IrLiK2F6 (Fm-3m)
functional: DFT-r2SCAN
EFG tensor eigenvalue V_zz for K: 0.00 ×10²¹ V/m²
EFG tensor eigenvalue V_zz for Li: 0.00 ×10²¹ V/m²
EFG tensor eigenvalue V_zz for Ir: 0.00 ×10²¹ V/m²
EFG tensor eigenvalue V_zz for F: 15.5 ×10²¹ V/m²
η_Q(F): 0.00

CsSrMn2I8 (P-3)
functional: r2SCAN+U+rVV10
EFG tensor eigenvalue V_zz for Cs: 0.16 ×10²¹ V/m²
η_Q(Cs): 0.00
abs(C_Q) for Cs: 0.013 MHz
highest pure quadrupole resonance frequency of cesium: 0.003 MHz
EFG tensor eigenvalue V_zz for Sr: -1.75 ×10²¹ V/m²
η_Q(Sr): 0.00

Ti4CuAlN2 (P-6m2)
functional: DFT-r2SCAN
EFG tensor eigenvalue V_zz for Cu: -6.58 ×10²¹ V/m²
η_Q(Cu): 0.00
abs(C_Q) for Cu: 35.0 MHz
highest pure quadrupole resonance frequency of copper: 17.5 MHz
EFG tensor eigenvalue V_zz for Al: -4.01 ×10²¹ V/m²
η_Q(Al): 0.00

PtMn3Te8 (R-3m)
functional: r2SCAN+rVV10
EFG tensor eigenvalue V_zz for Mn: 0.47 ×10²¹ V/m²
abs(C_Q) for Mn: 3.77 MHz
highest pure quadrupole resonance frequency of manganese: 1.11 MHz